| Formula | Space group | Functional | Result |
|---|---|---|---|
| IrNb | P2/m | HISS | cell volume V (6 atoms) 93.89 Å³ |
| Ta8Si4BiSb3 | I422 | r2SCAN meta-GGA | cell volume V (Z = 2) 680.6 Å³ |
| BaCaN12 | Pm | r2SCAN meta-GGA | cell volume V 204.4 Å³; number of formula units Z 1 |
| AuC2Fe3 | P6/mmm | DFT (PBE) | cell volume V 61.74 Å³; number of formula units Z 1 |
| N11Na3V6 | P4bm | SevenNet-l3i5+D3(BJ) (machine-learned potential) | cell volume V 535.2 Å³; number of atoms in the cell 40 |
| AuSn2 | Fm-3m | r2SCAN meta-GGA | cell volume V 304.1 Å³; number of atoms in the cell 12 |
| BaAl2ZrO6 | R32 | SevenNet-l3i5 (machine-learned potential) | cell volume V (hexagonal axes) 334.3 Å³; number of formula units Z 3; volume per atom 11.14 Å³ |
| rhombohedral AlLaO3 | R-3c | PET-OMat-S (machine-learned potential) | cell volume V (hexagonal axes) 334.2 Å³; number of atoms in the cell 30 |
| NbO4Sb | C2/c | HSE06 hybrid DFT | cell volume V (24 atoms) 314.1 Å³ |
| B4YZr | P6/mmm | mBEEF | cell volume V (6 atoms) 66.11 Å³ |
| CdN16Nb15 | Fmm2 | r2SCAN meta-GGA | cell volume V (Z = 4) 1380 Å³ |
| HfO4Sc2 | Cmmm | SevenNet-0 (machine-learned potential) | cell volume V (Z = 2) 176.9 Å³; volume per atom 12.64 Å³ |